DFT results

monoclinic La4C4SO3 (space group Cm) by DFT (LDA) (remark: doubtful: it includes the strain energy of another functional's geometry) => mixing energy relative to LaCO and LaCS in the C2/m structure 103.6 meV atom⁻¹